Simulation summary

hexagonal BaPtSb [#194] by r2SCAN+rVV10 → n(Ba 5p) per atom summed over filled states 6.0, EF-referenced center of mass of the occupied Ba 5p partial DOS -13.24 eV, n(Pt 5d) per atom summed over filled states 9.3, EF-referenced center of mass of the occupied Pt 5d partial DOS -2.71 eV, n(Sb 5s) per atom summed over filled states 1.7, EF-referenced center of mass of the occupied Sb 5s partial DOS -9.31 eV